compound & space group & case & theory & plasma energy in r2SCAN, with any correction for spin-orbit coupling [eV] \\
\hline
titanium tantalum vanadium carbide (Ti2TaVC4) & I-4m2, No. 119 & spin-orbit: if heavy & the bands' velocities (r2SCAN, with PBEsol's spin-orbit correction) & 4.84 \\
La5BiTe4 & I4/mmm & - & the bands' velocities (r2SCAN, with PBEsol's spin-orbit correction) & 4.12 \\